Calculated properties

formula, symmetry, system, method, remark, result
InNbSSe, P3m1, -, r2SCAN meta-GGA, -, abs(CQ) for S 2.38 MHz; highest S NQR frequency 1.19 MHz
AgLaZn, Pnma, -, r2SCAN meta-GGA, -, average Bader volume of La 23.9 Å³; average Bader volume of Ag 25.5 Å³; average Bader volume of Zn 20.4 Å³
In₂O₅P, P1̄, "oxygen-site nitrogen, site 2i at 0.21 0.18 0.71", r²SCAN with HSE06 band edges, -, acceptor ionization energy (0/-) 1.46 eV; (0/-) defect level below the bottom of the conduction band 1.89 eV
In₂Se₂Te, I4₁md, -, r²SCAN+rVV10 and r²SCAN, -, frequency of the most intense IR-active phonon 166 1/cm; IR intensity of the most intense mode 384 km/mol; total intensity of the IR-active modes 680 km/mol; highest polar LO phonon frequency 239 1/cm
Ni₂Pd₆Pt, C2/m, -, r2SCAN meta-GGA, -, average Bader volume of Ni 10.9 Å³; average Bader volume of Pd 14.8 Å³; average Bader volume of Pt 17.0 Å³
AsBO₃Sr₃, P6₃/mmc, at 300 K, r2SCAN meta-GGA, -, frequency at 50% cumulative lattice thermal conductivity 58 1/cm; frequency at 90% cumulative lattice thermal conductivity 162 1/cm
SSb₂Se₄Sn₂, P3̄m1, -, HSE06+D3, -, heat of formation -0.3 eV per atom
Ca₃Pd₂, R3̄, at 600 K, r2SCAN meta-GGA, -, median MFP of heat-carrying phonons 13 nm; thermal-conductivity-weighted median phonon group velocity 2.0 km s⁻¹; median phonon lifetime (heat-carrying modes) 6.4 ps
Ni(NO₃)₂·2H₂O, P2₁/c, -, r²SCAN+U+rVV10, -, mean local plus induced spin moment per Ni atom 2 Bohr magnetons
IrRuV₆, Amm2, -, r2SCAN meta-GGA, -, electronic density of states at the Fermi level N(EF) 0.57 per eV per atom
tetragonal ZnGeAs₂(110)/tetragonal ZnSiAs₂(110) stack, -, -, HSE06 hybrid DFT, not checked against measurements, valence band step from ZnSiAs₂ to ZnGeAs₂ 0.23 eV; conduction band step from ZnSiAs₂ to ZnGeAs₂ -0.41 eV
Bi4Te3Se3, Cm, -, r²SCAN+rVV10, -, vibrational free energy F_vib at T = 50 K 15 meV/atom; vibrational free energy F_vib at T = 100 K 6 meV/atom; vibrational free energy F_vib at T = 200 K -26 meV/atom; vibrational free energy F_vib at T = 298 K -71 meV/atom; vibrational free energy F_vib at T = 600 K -252 meV/atom; vibrational free energy F_vib at T = 1000 K -553 meV/atom